First-principles data

ZnMnIn$_4$S$_8$ [Cm] by r²SCAN+rVV10 -> fastest magnon speed 2.4 km/s